First-principles data

[r2SCAN] CuDySn (P63mc) (remark: 4f levels left out): distance to the convex hull = 0.0 meV per atom, D(E_F) = 0.12 per eV per atom, γ_band = 0.84 mJ/(mol K²), theoretical density = 8.96 g/cc, formation energy E_f calculated with spin–orbit coupling (SOC) = -0.681 eV atom⁻¹
[r2SCAN] Au4Ga3MgSr2 (P-4m2): distance to the convex hull = 14 meV per atom, E_coh per atom = 3.40 eV atom⁻¹, D(E_F) = 0.53 per eV per atom, γ_band = 12.4 mJ/(mol K²), theoretical density = 9.08 g/cc, formation energy E_f calculated with spin–orbit coupling (SOC) = -0.668 eV atom⁻¹
[r2SCAN] Ni2P2Sc (P-3m1): distance to the convex hull = 36 meV per atom, E_coh per atom = 5.00 eV atom⁻¹, D(E_F) = 0.84 per eV per atom, γ_band = 9.90 mJ/(mol K²), theoretical density = 5.20 g/cc
[r2SCAN] VRh2Cu (P4/mmm): distance to the convex hull = 51 meV per atom, E_coh per atom = 5.14 eV atom⁻¹, D(E_F) = 0.50 per eV per atom, γ_band = 4.76 mJ/(mol K²), theoretical density = 10.26 g/cc
[r2SCAN] MoRu6Sc5 (Immm): distance to the convex hull = 0.0 meV per atom, E_coh per atom = 5.83 eV atom⁻¹, D(E_F) = 0.45 per eV per atom, γ_band = 12.7 mJ/(mol K²), theoretical density = 8.03 g/cc
[r²SCAN+U] CrNb3O12Sr4 (Im-3m): distance to the convex hull = 27 meV per atom, D(E_F) = 0.19 per eV per atom, γ_band = 8.8 mJ/(mol K²), theoretical density = 5.68 g/cc
[r2SCAN] Co3Ir3Mo2 (Pm): distance to the convex hull = 70 meV per atom, E_coh per atom = 6.00 eV atom⁻¹, D(E_F) = 0.54 per eV per atom, γ_band = 10.16 mJ/(mol K²), theoretical density = 14.89 g/cc, formation energy E_f calculated with spin–orbit coupling (SOC) = -0.153 eV atom⁻¹
[r2SCAN] Ce3Pm2HoN6 (C2/m): distance to the convex hull = 13 meV per atom, D(E_F) = 0.51 per eV per atom, γ_band = 14.4 mJ/(mol K²), theoretical density = 8.28 g/cc, μ_tot (excl. Pm 4f and Ho 4f moments) = 0.00 μB per formula unit
[r²SCAN+U] NiO6RuSr2 (I4/m): distance to the convex hull = 8 meV per atom, D(E_F) = 0.48 per eV per atom, γ_band = 11.4 mJ/(mol K²), theoretical density = 5.96 g/cc
[r2SCAN] MgNi8Sn4Sr (I422): distance to the convex hull = 43 meV per atom, E_coh per atom = 4.06 eV atom⁻¹, D(E_F) = 0.52 per eV per atom, γ_band = 17.1 mJ/(mol K²), theoretical density = 7.75 g/cc, formation energy E_f calculated with spin–orbit coupling (SOC) = -0.221 eV atom⁻¹
[r2SCAN] CuIrMgZn (Pmmm): distance to the convex hull = 39 meV per atom, E_coh per atom = 3.80 eV atom⁻¹, D(E_F) = 0.25 per eV per atom, γ_band = 2.40 mJ/(mol K²), theoretical density = 10.42 g/cc, formation energy E_f calculated with spin–orbit coupling (SOC) = -0.237 eV atom⁻¹
[r2SCAN] AlPd4Zn3 (I4/mmm): distance to the convex hull = 12 meV per atom, E_coh per atom = 3.72 eV atom⁻¹, D(E_F) = 0.37 per eV per atom, γ_band = 6.88 mJ/(mol K²), theoretical density = 9.63 g/cc
[r2SCAN] Au5Bi4Cu (I4): distance to the convex hull = 54 meV per atom, E_coh per atom = 2.98 eV atom⁻¹, D(E_F) = 0.43 per eV per atom, γ_band = 10.1 mJ/(mol K²), theoretical density = 13.81 g/cc, formation energy E_f calculated with spin–orbit coupling (SOC) = 0.078 eV atom⁻¹
[r2SCAN] Gd3N6Ta2 (I4/mmm): distance to the convex hull = 48 meV per atom, E_coh per atom = 6.73 eV atom⁻¹, D(E_F) = 0.12 per eV per atom, γ_band = 3.1 mJ/(mol K²), theoretical density = 9.90 g/cc, formation energy E_f calculated with spin–orbit coupling (SOC) = -1.571 eV atom⁻¹
[r2SCAN] AgCa2Ge4Pt3 (P-4m2): distance to the convex hull = 39 meV per atom, E_coh per atom = 4.66 eV atom⁻¹, D(E_F) = 0.39 per eV per atom, γ_band = 9.1 mJ/(mol K²), theoretical density = 9.22 g/cc, formation energy E_f calculated with spin–orbit coupling (SOC) = -0.689 eV atom⁻¹
[r2SCAN] Sc8BiSb5 (I-4): distance to the convex hull = 25 meV per atom, E_coh per atom = 4.35 eV atom⁻¹, D(E_F) = 0.33 per eV per atom, γ_band = 10.9 mJ/(mol K²), theoretical density = 5.84 g/cc, formation energy E_f calculated with spin–orbit coupling (SOC) = -0.969 eV atom⁻¹
[r2SCAN] Hf2NiIr (P21/m): distance to the convex hull = 0.0 meV per atom, E_coh per atom = 6.90 eV atom⁻¹, D(E_F) = 0.62 per eV per atom, γ_band = 5.84 mJ/(mol K²), theoretical density = 14.8 g/cc, formation energy E_f calculated with spin–orbit coupling (SOC) = -0.783 eV atom⁻¹
[r2SCAN] Au4Hf3 (I4/mmm): distance to the convex hull = 0.0 meV per atom, E_coh per atom = 5.28 eV atom⁻¹, D(E_F) = 0.35 per eV per atom, γ_band = 5.74 mJ/(mol K²), theoretical density = 16.63 g/cc, formation energy E_f calculated with spin–orbit coupling (SOC) = -0.631 eV atom⁻¹
[r2SCAN] AgAl3Sr (Cmcm): distance to the convex hull = 0.0 meV per atom, E_coh per atom = 3.39 eV atom⁻¹, D(E_F) = 0.34 per eV per atom, γ_band = 4.00 mJ/(mol K²), theoretical density = 4.22 g/cc
[r2SCAN] hexagonal Laves phase LaOs2: distance to the convex hull = 55 meV per atom, E_coh per atom = 6.78 eV atom⁻¹, D(E_F) = 0.95 per eV per atom, γ_band = 6.72 mJ/(mol K²), theoretical density = 15 g/cc, formation energy E_f calculated with spin–orbit coupling (SOC) = -0.082 eV atom⁻¹
[r2SCAN] Mg3RhGa2 (Immm): distance to the convex hull = 53 meV per atom, E_coh per atom = 3.07 eV atom⁻¹, D(E_F) = 0.44 per eV per atom, γ_band = 6.18 mJ/(mol K²), theoretical density = 4.89 g/cc
[r2SCAN] Zr5Si2As2 (Cmce): distance to the convex hull = 0.0 meV per atom, E_coh per atom = 5.97 eV atom⁻¹, D(E_F) = 0.31 per eV per atom, γ_band = 6.66 mJ/(mol K²), theoretical density = 6.40 g/cc
[r²SCAN+rVV10] BiInS2 (P3m1): distance to the convex hull = 58 meV per atom, E_coh per atom = 3.36 eV atom⁻¹, D(E_F) = 0.15 per eV per atom, γ_band = 1.40 mJ/(mol K²), theoretical density = 6.52 g/cc, formation energy E_f calculated with spin–orbit coupling (SOC) = -0.520 eV atom⁻¹
[r2SCAN] Li2Sn2Zn (I41/amd): distance to the convex hull = 0.0 meV per atom, E_coh per atom = 2.55 eV atom⁻¹, D(E_F) = 0.08 per eV per atom, γ_band = 1.00 mJ/(mol K²), theoretical density = 5.18 g/cc, formation energy E_f calculated with spin–orbit coupling (SOC) = -0.324 eV atom⁻¹